Simulation summary

DFT-r2SCAN predicts that iron distannide (FeSn2) [C2/m, No. 12] has an energy above the hull (EAH) of 196 meV per atom, a cohesion energy of 3.53 eV/atom, a N(EF) of 0.52 per eV per atom, a bare Sommerfeld coefficient of 3.69 mJ/(mol K²), a calculated density of 7.61 g/cm³ and a formation energy E_f calculated with spin–orbit coupling (SOC) of 0.198 eV/atom.

PBEsol+DMFT gives Ga2Co2Ge [P-3m1, No. 164] a γel of 9.795 mJ/(mol K²).